DFT results

compound  space group  functional  remark  result
BaY4In5  #123  DFT (PBEsol)  -  unit-cell volume 273.6 Å³; number of atoms in the cell 10
YSc4SbAs4  #87  DFT (PBEsol)  -  unit-cell volume 432.0 Å³; number of formula units Z 2
ZrS3  #11  r²SCAN+D3(BJ)  -  unit-cell volume (8 atoms) 166.2 Å³
Ba2SbVO6  #123  PET-OMat-S (machine-learned potential)  -  unit-cell volume 140.5 Å³; number of formula units Z 1
InGa2As3  #156  PET-OMat-S+D3(BJ) (machine-learned potential)  -  unit-cell volume (6 atoms) 148.9 Å³
MgV4O10  #38  r²SCAN+U  -  unit-cell volume 405.0 Å³; number of formula units Z 2; volume per atom 13.50 Å³
Ba2SrAl2MoO9  #164  DFT (r2SCAN)  -  unit-cell volume (15 atoms) 180.3 Å³
BaO  #216  WC  -  unit-cell volume (8 atoms) 204.5 Å³
WNbS3Te  #156  PBE+D3(BJ)  -  unit-cell volume 116.4 Å³; number of formula units Z 1
Rb2SnH6  #225  DFT (r2SCAN)  -  unit-cell volume 624.5 Å³; number of formula units Z 4
KInSe2  #122  HSEsol  -  unit-cell volume 510.7 Å³; number of formula units Z 4
Ti4Nb3  #166  DFT (PBEsol)  -  unit-cell volume (hexagonal axes, 21 atoms) 354.1 Å³; volume per atom 16.86 Å³
RbAuS3  #12  r²SCAN+rVV10  -  unit-cell volume (Z = 4) 572.4 Å³
Ta5Be2As  #140  DFT (r2SCAN)  -  unit-cell volume 479.0 Å³; number of formula units Z 4; volume per atom 14.97 Å³
cubic double perovskite Sr2CrReO6  -  DFT (PBE)  doubtful  unit-cell volume (Z = 4) 484.6 Å³
Fe2GeO5  #58  r²SCAN+U  -  unit-cell volume (32 atoms) 410.6 Å³
Ga5AlN6  #146  DFT (r2SCAN)  -  unit-cell volume (hexagonal axes, 36 atoms) 405.2 Å³; volume per atom 11.26 Å³
RuNbO5  #2  HSE06+D3  -  unit-cell volume 156.2 Å³; number of atoms in the cell 14
Li8Ta2S9  #2  DFT (r2SCAN)  -  unit-cell volume (Z = 1) 411.5 Å³
InGaPSb  #160  HISS  -  unit-cell volume (hexagonal axes) 642.7 Å³; number of formula units Z 6; volume per atom 26.78 Å³
Zn2P2Se6  #162  r²SCAN+rVV10  -  unit-cell volume (10 atoms) 228.6 Å³; volume per atom 22.86 Å³
SrGeIrO6  #149  hybrid DFT (HSE06)  -  unit-cell volume 120.4 Å³; number of formula units Z 1
AgSiP  #160  DFT (r2SCAN)  -  unit-cell volume (hexagonal axes, Z = 3) 186.0 Å³
GaSBr  #29  r²SCAN+rVV10  -  unit-cell volume (Z = 4) 312.1 Å³
AlIn4P3Sb2  Imm2  DFT (PBEsol)  -  unit-cell volume 549.1 Å³; number of formula units Z 2; volume per atom 27.45 Å³
B2O3-II  -  MACE-MPA-0 (machine-learned potential)  -  unit-cell volume 151.6 Å³; number of atoms in the cell 20
CdAlBr5  #71  DFT (LDA)  -  unit-cell volume 401.4 Å³; number of atoms in the cell 14; volume per atom 28.67 Å³
Li4Mn4PAs3  #38  MACE-MPA-0 (machine-learned potential)  -  unit-cell volume 351.4 Å³; number of formula units Z 2
RuCoNi  #107  DFT (PBE)  -  unit-cell volume (6 atoms) 71.20 Å³
InS  #140  r²SCAN+rVV10  -  unit-cell volume (Z = 8) 397.3 Å³; volume per atom 24.83 Å³
Zr2TiGe2  P4/mbm  SevenNet-0 (machine-learned potential)  -  unit-cell volume (Z = 2) 188.3 Å³
Mg2Rh  I4/mmm  DFT (r2SCAN)  -  unit-cell volume 101.3 Å³; number of formula units Z 2